DFT results

Compound, Symmetry, Functional, Magnetic moment per formula unit [μB]
InRuO4, "P21/c, monoclinic", r²SCAN, 0.00